First-principles data

CaHfF$_6$ in Fm$\bar{3}$m, no. 225 was studied in HSE06, where its cell volume V equals 621.4 Å³ and its number of formula units Z equals 4.